Computed values

Q: What does r2SCAN give for Pd<sub>3</sub>ZnO<sub>7</sub> (Pnma)?
A: The volume is 12.2 Å3/atom.